Simulation summary

Task: estimate the DFT (r2SCAN) result for monoclinic Li4UZrN4 in C2/m.
Answer: formation energy -1.20 eV atom⁻¹

Q: What does r2SCANh give for monoclinic Na4P2S6 in C2/m?
A: The formation energy is -1.02 eV atom⁻¹.

Q: What does DFT (r2SCAN) give for rhombohedral CeThN3 in R-3m?
A: The formation energy is -1.45 eV atom⁻¹.

Task: estimate the DFT (r2SCAN) result for orthorhombic LaRu2B2 in Fddd.
Answer: formation energy -0.59 eV atom⁻¹

Q: What does r2SCAN+U give for trigonal CrWCl6 in P312?
A: The formation energy is -1.24 eV atom⁻¹.

Task: estimate the DFT (PBE) result for tetragonal LaIrB in I4_1md.
Answer: formation energy -0.50 eV atom⁻¹

Task: estimate the r2SCAN+D3(BJ) result for monoclinic ordered Al0.75Ga0.25Te0.375Se0.625 in Pm.
Answer: formation energy -0.62 eV atom⁻¹

Task: estimate the DFT (r2SCAN) result for trigonal HfWC in P3m1.
Answer: formation energy -0.49 eV atom⁻¹